DFT results

cubic magnesium iridium antimonide MgIrSb (F-43m) by r2SCAN → spectral width of the transparent region above the lowest plasmon frequency 0.00 eV, hyperbolic bandwidth 0.00 eV, CIELAB chroma C*_ab 4, CIE 1976 lightness (L*) 74, a* (redness/greenness) -2, b* color value (+ yellow, − blue) -3
rhombohedral Rb-Ba-Pt compound Rb2Ba2Pt (R-3m) by r²SCAN+rVV10 → spectral width of the transparent region above the lowest plasmon frequency 0.00 eV, hyperbolic bandwidth 0.00 eV, CIELAB chroma C*_ab 29, CIE 1976 lightness (L*) 71, a* (redness/greenness) -4, b* color value (+ yellow, − blue) 29
tetragonal Pd-Au-Al compound PdAuAl4 (P4/mmm) by r2SCAN → spectral width of the transparent region above the lowest plasmon frequency 0.00 eV, hyperbolic bandwidth 0.00 eV, CIELAB chroma C*_ab 60, CIE 1976 lightness (L*) 89, a* (redness/greenness) -2, b* color value (+ yellow, − blue) 60
rhombohedral potassium radium fluoride KRa3F6 (R-3m) by r2SCAN → spectral width of the transparent region above the lowest plasmon frequency 8.62 eV, hyperbolic bandwidth 1.07 eV, CIELAB chroma C*_ab 38, CIE 1976 lightness (L*) 47, a* (redness/greenness) -22, b* color value (+ yellow, − blue) 31
AgO (P4/mbm) by r2SCAN → spectral width of the transparent region above the lowest plasmon frequency 0.00 eV, hyperbolic bandwidth 0.11 eV, CIELAB chroma C*_ab 18, CIE 1976 lightness (L*) 60, a* (redness/greenness) -8, b* color value (+ yellow, − blue) -16
tetragonal PdTeBr (P42/mmc) by r²SCAN+rVV10 → spectral width of the transparent region above the lowest plasmon frequency 0.00 eV, hyperbolic bandwidth 1.27 eV, CIELAB chroma C*_ab 7, CIE 1976 lightness (L*) 78, a* (redness/greenness) 1, b* color value (+ yellow, − blue) 7
orthorhombic CsMgPo3 (Cmcm) by r²SCAN+rVV10 → spectral width of the transparent region above the lowest plasmon frequency 0.22 eV, hyperbolic bandwidth 2.05 eV, CIELAB chroma C*_ab 18, CIE 1976 lightness (L*) 83, a* (redness/greenness) -5, b* color value (+ yellow, − blue) 18
hexagonal magnesium indium boride Mg2InB2 (P63/mmc) by r2SCAN → spectral width of the transparent region above the lowest plasmon frequency 0.00 eV, hyperbolic bandwidth 0.33 eV, CIELAB chroma C*_ab 2, CIE 1976 lightness (L*) 88, a* (redness/greenness) 0.00, b* color value (+ yellow, − blue) -2